Sn2Pt2NbY (Pmn2_1) by r2SCAN + SOC (remark: The undoped crystal's own electrons and holes change the coefficient by 10 μV/K or more up to 10¹⁸ per cm³ at 600 K and up to 10¹⁹ at 900 K, and the second set's often at heavier doping and lower temperature too. Those values, of which some even have their sign reversed, hang on the gap, and on giving electrons and holes the same relaxation time. HSE06 gives these bands a gap of 0.93 eV) -> intrinsic carrier conc. (T = 300 K) 2.1e+14 per cm³, intrinsic carrier conc. (T = 600 K) 3.2e+17 per cm³, intrinsic carrier conc. (T = 900 K) 5e+18 per cm³
Bi2TeS2 (R3m) by r2SCAN + SOC (remark: The undoped crystal's own electrons and holes change the coefficient by 10 μV/K or more up to 10¹⁸ per cm³ at 300 K, up to 10¹⁹ at 600 K and up to 10²⁰ at 900 K, and the second set's often at heavier doping and lower temperature too. Those values, of which some even have their sign reversed, hang on the gap, and on giving electrons and holes the same relaxation time. r2SCAN usually makes a gap too narrow. HSE06 gives these bands a gap of 0.31 eV) -> intrinsic carrier conc. (T = 300 K) 1.2e+17 per cm³, intrinsic carrier conc. (T = 600 K) 3.4e+18 per cm³, intrinsic carrier conc. (T = 900 K) 1.5e+19 per cm³
ZrCuKSe3 (Cmcm) by HSE06 + SOC -> intrinsic carrier conc. (T = 600 K) 9.5e+15 per cm³, intrinsic carrier conc. (T = 900 K) 4e+17 per cm³
InCdPSe (R3m) by r2SCAN + SOC (remark: The undoped crystal's own electrons and holes change the coefficient by 10 μV/K or more up to 10¹⁸ per cm³ at 900 K, and the second set's often at heavier doping and lower temperature too. Those values hang on the gap, and on giving electrons and holes the same relaxation time. r2SCAN usually makes a gap too narrow. HSE06 gives these bands a gap of 1.29 eV) -> intrinsic carrier conc. (T = 600 K) 1.3e+15 per cm³, intrinsic carrier conc. (T = 900 K) 5.7e+16 per cm³
Cd2OS (Cm) by r2SCAN + SOC (remark: The undoped crystal's own electrons and holes change the coefficient by 10 μV/K or more up to 10¹⁸ per cm³ at 600 K and up to 10¹⁹ at 900 K, and the second set's often at heavier doping and lower temperature too. Those values, of which some even have their sign reversed, hang on the gap, and on giving electrons and holes the same relaxation time. r2SCAN usually makes a gap too narrow. HSE06 gives these bands a gap of 1.19 eV) -> intrinsic carrier conc. (T = 300 K) 1.9e+14 per cm³, intrinsic carrier conc. (T = 600 K) 1.3e+17 per cm³, intrinsic carrier conc. (T = 900 K) 1.6e+18 per cm³
HgAg2GeTe3Se (Cm) by r2SCAN + SOC (remark: The undoped crystal's own electrons and holes change the coefficient by 10 μV/K or more up to 10¹⁸ per cm³ at 300 K, up to 10¹⁹ at 600 K and up to 10²⁰ at 900 K, and the second set's often at heavier doping and lower temperature too. Those values, of which some even have their sign reversed, hang on the gap, and on giving electrons and holes the same relaxation time. r2SCAN usually makes a gap too narrow. HSE06 gives these bands a gap of 0.38 eV) -> intrinsic carrier conc. (T = 300 K) 6.4e+17 per cm³, intrinsic carrier conc. (T = 600 K) 5.8e+18 per cm³, intrinsic carrier conc. (T = 900 K) 2e+19 per cm³
BiCuPtS3 (P212121) by r2SCAN + SOC (remark: The undoped crystal's own electrons and holes change the coefficient by 10 μV/K or more up to 10¹⁹ per cm³ at 600 K and up to 10²⁰ at 900 K, and the second set's often at heavier doping and lower temperature too. Those values, of which some even have their sign reversed, hang on the gap, and on giving electrons and holes the same relaxation time. r2SCAN usually makes a gap too narrow) -> intrinsic carrier conc. (T = 300 K) 4.4e+15 per cm³, intrinsic carrier conc. (T = 600 K) 1.7e+18 per cm³, intrinsic carrier conc. (T = 900 K) 2e+19 per cm³
cobalt monoboride (Pnma) by r2SCAN + SOC (remark: The undoped crystal's own electrons and holes change the coefficient by 10 μV/K or more up to 10²¹ per cm³ at 300 K, up to 10²¹ at 600 K and up to 10²¹ at 900 K, and the second set's often at heavier doping and lower temperature too. Those values, of which some even have their sign reversed, hang on the overlap, and on giving electrons and holes the same relaxation time. r2SCAN can close a real gap. HSE06 gives these bands a gap of 0.11 eV) -> intrinsic carrier conc. (T = 300 K) 2e+20 per cm³, intrinsic carrier conc. (T = 600 K) 5.8e+20 per cm³, intrinsic carrier conc. (T = 900 K) 1.1e+21 per cm³
ordered Hg0.25Cd0.75Te (I-42m) by r2SCAN + SOC (remark: The undoped crystal's own electrons and holes change the coefficient by 10 μV/K or more up to 10¹⁸ per cm³ at 600 K and up to 10¹⁹ at 900 K, and the second set's often at heavier doping and lower temperature too. Those values hang on the gap, and on giving electrons and holes the same relaxation time. r2SCAN usually makes a gap too narrow. HSE06 gives these bands a gap of 0.87 eV) -> intrinsic carrier conc. (T = 300 K) 1e+14 per cm³, intrinsic carrier conc. (T = 600 K) 5e+16 per cm³, intrinsic carrier conc. (T = 900 K) 5.4e+17 per cm³
Sb2Se2S (R-3m) by HSE06 + SOC -> intrinsic carrier conc. (T = 300 K) 3.4e+16 per cm³, intrinsic carrier conc. (T = 600 K) 7.5e+17 per cm³, intrinsic carrier conc. (T = 900 K) 3.5e+18 per cm³
anti-Ruddlesden-Popper Ba4Sb2O (I4/mmm) by r2SCAN + SOC (remark: The undoped crystal's own electrons and holes change the coefficient by 10 μV/K or more up to 10¹⁸ per cm³ at 900 K, and the second set's often at heavier doping and lower temperature too. Those values hang on the gap, and on giving electrons and holes the same relaxation time. r2SCAN usually makes a gap too narrow. HSE06 gives these bands a gap of 0.95 eV) -> intrinsic carrier conc. (T = 600 K) 1.3e+16 per cm³, intrinsic carrier conc. (T = 900 K) 3.4e+17 per cm³
BiAsS3 (Pnma) by HSE06 + SOC -> intrinsic carrier conc. (T = 900 K) 7.3e+16 per cm³
stannite-type HgCu2GeS4 by HSE06 + SOC -> intrinsic carrier conc. (T = 600 K) 5.4e+14 per cm³, intrinsic carrier conc. (T = 900 K) 4.1e+16 per cm³